DFT results

KSn2Sb2 (R-3m) / r²SCAN+rVV10 / unit cell volume (hexagonal axes): 497.4 Å³ / number of atoms in the cell: 15 / volume per atom: 33.16 Å³
tetragonal CaIn4I2Br4 (P4/mnc, tetragonal) / r²SCAN+rVV10 / unit cell volume: 736.3 Å³ / number of atoms in the cell: 22 / volume per atom: 33.47 Å³
orthorhombic potassium lithium germanide (K3LiGe4) (Pnma, orthorhombic) / PET-OMat-S+D3(BJ) (machine-learned potential) / volume of the unit cell: 908.1 Å³ / number of formula units Z: 4
RaPdCl6 (R-3m) / r²SCANh / unit cell volume (hexagonal axes, 24 atoms): 632.8 Å³
trigonal ordered In0.5Ga0.5Se (P3m1, trigonal) / rev-vdW-DF2 / cell volume V: 122.2 Å³ / number of atoms in the cell: 4 / volume per atom: 30.55 Å³
monoclinic ordered Ge0.5Si0.5O2 (P21, monoclinic) / PBE / unit cell volume (12 atoms): 193.4 Å³ / volume per atom: 16.12 Å³
orthorhombic barium silver germanide (Ba2AgGe3) (Fddd, orthorhombic) / r²SCAN / unit cell volume: 2695 Å³ / number of atoms in the cell: 96
rhombohedral yttrium zirconium antimonide (YZrSb2) (R-3m, rhombohedral) / r²SCAN+SOC / unit cell volume (hexagonal axes, Z = 3): 325.5 Å³